{"compound": "rhombohedral TiNa6I8", "space_group": "#166", "method": "HSE06 hybrid DFT", "calculated smallest direct gap [eV]": 2.88, "calculated band gap with SOC [eV]": 2.77}
{"compound": "orthorhombic Ti2MnO5", "space_group": "#63", "method": "HSE06 hybrid DFT", "calculated smallest direct gap [eV]": 2.87}
{"compound": "scacchite (MnCl2)", "method": "r2SCAN meta-GGA", "calculated smallest direct gap [eV]": 3.35}
{"compound": "tetragonal Hf3SiO8", "space_group": "#121", "method": "HSE06 hybrid DFT", "calculated smallest direct gap [eV]": 6.57, "calculated band gap with SOC [eV]": 6.31, "calculated minimum direct band gap with spin-orbit coupling [eV]": 6.53}